Calculated properties

r²SCAN predicts that SrLa$_{2}$SnC [P4/mmm] has a convex hull distance ΔE$_{hull}$ of 80 meV atom⁻¹, an E$_{coh}$ per atom of 4.62 eV atom⁻¹, a Fermi-level density of states of 0.18 per eV per atom, a bare Sommerfeld coefficient of 2.15 mJ/(mol K²), a volumetric mass density of 5.68 g/cm³ and a DFT+SOC formation energy of -0.513 eV atom⁻¹. r²SCAN+rVV10 gives Cs$_{2}$Mn$_{3}$S$_{4}$ [Ibam] a phonon entropy at 50 K of 47.7 J/(mol K), a phonon entropy at 100 K of 122.4 J/(mol K), a phonon entropy at 200 K of 238.5 J/(mol K), a phonon entropy at 298 K of 319.5 J/(mol K), a phonon entropy at 600 K of 469.8 J/(mol K) and a phonon entropy at 1000 K of 583.2 J/(mol K). r²SCAN+rVV10 gives LiMnIn4Se8 [R3m] a convex hull distance ΔE$_{hull}$ of 27 meV atom⁻¹, an E$_{coh}$ per atom of 3.44 eV atom⁻¹, a Fermi-level density of states of 0.21 per eV per atom, a bare Sommerfeld coefficient of 7.0 mJ/(mol K²) and a volumetric mass density of 5.51 g/cm³. r²SCAN gives W$_{2}$Co$_{21}$B$_{6}$ [Fm$\bar{3}$m] a phonon entropy at 50 K of 26 J/(mol K), a phonon entropy at 100 K of 142 J/(mol K), a phonon entropy at 200 K of 418 J/(mol K), a phonon entropy at 298 K of 641 J/(mol K), a phonon entropy at 600 K of 1099 J/(mol K) and a phonon entropy at 1000 K of 1456 J/(mol K). r²SCAN+rVV10 predicts that amorphous Ge29As21Te42Se8 (remark: a learned potential made the glass) has a vibrational entropy at room temperature of 5.26 k_B per atom and an E$_{ZPE}$ of 23.5 meV atom⁻¹. r²SCAN predicts that DyMgPd [P$\bar{6}$2m] has a convex hull distance ΔE$_{hull}$ of 0.0 meV atom⁻¹, a Fermi-level density of states of 0.80 per eV per atom, a bare Sommerfeld coefficient of 5.64 mJ/(mol K²) and a volumetric mass density of 7.59 g/cm³. PBEsol+DMFT gives FeGaAl [I4mm] an electronic specific heat coefficient of 1.350 mJ/(mol K²). r²SCAN+rVV10 gives ScP$_{2}$S$_{6}$ [R3] a Cv (T = 50 K) of 46.8 J/(mol K), a Cv (T = 100 K) of 106.2 J/(mol K), a Cv (T = 200 K) of 167.4 J/(mol K), a Cv (T = 298 K) of 192.6 J/(mol K), a Cv (T = 600 K) of 215.1 J/(mol K) and a Cv (T = 1000 K) of 221.4 J/(mol K). PBEsol+DMFT gives RuIrO$_{4}$ [Cmmm] (+2% [010] uniaxial strain) an electronic specific heat coefficient of 12.768 mJ/(mol K²). r²SCAN predicts that Sr2Ag17 [R-3m] has a convex hull distance ΔE$_{hull}$ of 6 meV atom⁻¹, an E$_{coh}$ per atom of 2.86 eV atom⁻¹, a Fermi-level density of states of 0.25 per eV per atom, a bare Sommerfeld coefficient of 11.2 mJ/(mol K²) and a volumetric mass density of 8.77 g/cm³. PBEsol+DMFT predicts that Hf2Ta2WRu [P4/mmm] (1 + 1 superlattice) has an electronic specific heat coefficient of 15.816 mJ/(mol K²). r²SCAN gives PdPtAg$_{2}$ [R3m] a convex hull distance ΔE$_{hull}$ of 7 meV atom⁻¹, an E$_{coh}$ per atom of 3.95 eV atom⁻¹, a Fermi-level density of states of 0.42 per eV per atom, a bare Sommerfeld coefficient of 4.00 mJ/(mol K²), a volumetric mass density of 13.43 g/cm³ and a DFT+SOC formation energy of -0.064 eV atom⁻¹. r²SCAN gives LaAuN [P4/nmm] a convex hull distance ΔE$_{hull}$ of 36 meV atom⁻¹, an E$_{coh}$ per atom of 5.06 eV atom⁻¹, a Fermi-level density of states of 0.27 per eV per atom, a bare Sommerfeld coefficient of 1.89 mJ/(mol K²), a volumetric mass density of 10.54 g/cm³ and a DFT+SOC formation energy of -1.012 eV atom⁻¹. r²SCAN predicts that CaSc$_{3}$Au$_{4}$ [R$\bar{3}$m] has a convex hull distance ΔE$_{hull}$ of 35 meV atom⁻¹, an E$_{coh}$ per atom of 4.31 eV atom⁻¹, a Fermi-level density of states of 0.53 per eV per atom, a bare Sommerfeld coefficient of 10.08 mJ/(mol K²), a volumetric mass density of 9.84 g/cm³ and a DFT+SOC formation energy of -0.855 eV atom⁻¹. r²SCAN predicts that HfPd$_{3}$Ga$_{2}$ [P$\bar{3}$m1] has a convex hull distance ΔE$_{hull}$ of 68 meV atom⁻¹, an E$_{coh}$ per atom of 4.73 eV atom⁻¹, a Fermi-level density of states of 0.39 per eV per atom, a bare Sommerfeld coefficient of 5.46 mJ/(mol K²), a volumetric mass density of 11.22 g/cm³ and a DFT+SOC formation energy of -0.667 eV atom⁻¹. r²SCAN+U predicts that Sr2MnReO6 [P21/c] has a convex hull distance ΔE$_{hull}$ of 0.0 meV atom⁻¹, a Fermi-level density of states of 0.17 per eV per atom, a bare Sommerfeld coefficient of 3.9 mJ/(mol K²), a volumetric mass density of 6.65 g/cm³ and a DFT+SOC formation energy of -2.584 eV atom⁻¹. r²SCAN gives Sr$_{2}$Mg$_{5}$Zn$_{3}$ [Cmc2$_{1}$] a convex hull distance ΔE$_{hull}$ of 51 meV atom⁻¹, an E$_{coh}$ per atom of 1.76 eV atom⁻¹, a Fermi-level density of states of 0.59 per eV per atom, a bare Sommerfeld coefficient of 14.0 mJ/(mol K²) and a volumetric mass density of 3.31 g/cm³. r²SCAN predicts that Sc$_{2}$Mn$_{2}$Zn$_{15}$ [R$\bar{3}$m] has a convex hull distance ΔE$_{hull}$ of 25 meV atom⁻¹, an E$_{coh}$ per atom of 2.12 eV atom⁻¹, a Fermi-level density of states of 0.36 per eV per atom, a bare Sommerfeld coefficient of 16.1 mJ/(mol K²) and a volumetric mass density of 6.87 g/cm³. PBEsol+DMFT gives Co$_{2}$RuNiCu$_{3}$ [Amm2] an electronic specific heat coefficient of 32.725 mJ/(mol K²). r²SCAN predicts that BaCaMg$_{10}$ [Pmmm] has a convex hull distance ΔE$_{hull}$ of 44 meV atom⁻¹, an E$_{coh}$ per atom of 1.81 eV atom⁻¹, a Fermi-level density of states of 0.58 per eV per atom, a bare Sommerfeld coefficient of 16.3 mJ/(mol K²) and a volumetric mass density of 2.08 g/cm³. r²SCAN predicts that LaRuZn$_{3}$ [P2$_{1}$/m] has a convex hull distance ΔE$_{hull}$ of 85 meV atom⁻¹, an E$_{coh}$ per atom of 3.18 eV atom⁻¹, a Fermi-level density of states of 0.46 per eV per atom, a bare Sommerfeld coefficient of 5.40 mJ/(mol K²) and a volumetric mass density of 8.08 g/cm³. r²SCAN predicts that HfZrMo [I4mm] has a convex hull distance ΔE$_{hull}$ of 119 meV atom⁻¹, an E$_{coh}$ per atom of 5.87 eV atom⁻¹, a Fermi-level density of states of 1.08 per eV per atom, a bare Sommerfeld coefficient of 7.68 mJ/(mol K²), a volumetric mass density of 10.03 g/cm³ and a DFT+SOC formation energy of 0.018 eV atom⁻¹. r²SCAN predicts that Cu2ZnO4 [I41/amd] has a phonon entropy at 50 K of 9.1 J/(mol K), a phonon entropy at 100 K of 33.6 J/(mol K), a phonon entropy at 200 K of 86.8 J/(mol K), a phonon entropy at 298 K of 133.7 J/(mol K), a phonon entropy at 600 K of 236.6 J/(mol K) and a phonon entropy at 1000 K of 321.3 J/(mol K). PBEsol+DMFT gives CuSiSO$_{2}$ [Pmc2$_{1}$] (pressure: 4 GPa) an electronic specific heat coefficient of 3.320 mJ/(mol K²). r²SCAN gives Hf$_{2}$Zr$_{3}$Zn [P4/mmm] a convex hull distance ΔE$_{hull}$ of 57 meV atom⁻¹, an E$_{coh}$ per atom of 5.28 eV atom⁻¹, a Fermi-level density of states of 1.23 per eV per atom, a bare Sommerfeld coefficient of 17.46 mJ/(mol K²), a volumetric mass density of 8.95 g/cm³ and a DFT+SOC formation energy of -0.070 eV atom⁻¹. r²SCAN+rVV10 predicts that Y$_{2}$IrTe [R$\bar{3}$m] has a convex hull distance ΔE$_{hull}$ of 102 meV atom⁻¹, an E$_{coh}$ per atom of 5.85 eV atom⁻¹, a Fermi-level density of states of 0.62 per eV per atom, a bare Sommerfeld coefficient of 5.84 mJ/(mol K²), a volumetric mass density of 7.89 g/cm³ and a DFT+SOC formation energy of -1.118 eV atom⁻¹. PBEsol+DMFT predicts that a (11-20) film of VGaO$_{2}$ (approximately 8 Å thick, indexed in the unit cell of the ordered structure) has an electronic specific heat coefficient of 3.744 mJ/(mol K²). r²SCAN gives Sc$_{5}$MgZn$_{6}$ [Immm] a convex hull distance ΔE$_{hull}$ of 12 meV atom⁻¹, an E$_{coh}$ per atom of 2.93 eV atom⁻¹, a Fermi-level density of states of 0.59 per eV per atom, a bare Sommerfeld coefficient of 16.7 mJ/(mol K²) and a volumetric mass density of 4.87 g/cm³. r²SCAN, harmonic, at constant volume gives Li$_{4}$Au$_{2}$InSn [P$\bar{4}$m2] a harmonic vibrational heat capacity at 298 K calculated with r2SCAN of 182.4 J/(mol K). PET-MAD, harmonic, at constant volume, on a structure that the potential relaxed and DFT didn't gives YMgAuO$_{3}$ [R3m] a constant-volume heat capacity C$_{V}$ at 298 K (MLIP, harmonic approximation) of 120.0 J/(mol K). r²SCAN gives Mg$_{2}$TiPt$_{9}$ [P4/mmm] a convex hull distance ΔE$_{hull}$ of 4 meV atom⁻¹, an E$_{coh}$ per atom of 5.69 eV atom⁻¹, a Fermi-level density of states of 0.76 per eV per atom, a bare Sommerfeld coefficient of 21.5 mJ/(mol K²), a volumetric mass density of 16.98 g/cm³ and a DFT+SOC formation energy of -0.726 eV atom⁻¹. r²SCAN gives PdPS [Pca21] a convex hull distance ΔE$_{hull}$ of 90 meV atom⁻¹, an E$_{coh}$ per atom of 3.90 eV atom⁻¹, a Fermi-level density of states of 0.55 per eV per atom, a bare Sommerfeld coefficient of 3.87 mJ/(mol K²) and a volumetric mass density of 5.60 g/cm³. Experiment gives PdPS (PdPS type, Pbcn) a density of 5.23 g/cm³ (298 K, X-ray density).